First-principles data

crystal, space group, case, method, magnetic moment [μ_B/atom]
Y5Si2Te, I4/mcm, -, DFT-r2SCAN, 0.35
CoFeNi6, "Cmcm, no. 63", under biaxial strain of +1% in the (010) plane, DFT-r2SCAN, 1.17
CrTa5, "C2/m, no. 12", -, DFT-r2SCAN, 0.00
NiPt3, -, "slab cut parallel to the (100) plane, roughly 8 angstroms thick", DFT-r2SCAN, 0.49
CoK2Pd2S4, "Fmmm, no. 69", FM spin arrangement, WC, 0.11
Ti5Se8, C2/m, -, DFT-r2SCAN, 0.00
Co5Cu2Ru, "Immm, no. 71", -, OFR2, 1.19
2-manganese tetraphosphide, -, -, r²SCAN0, 0.00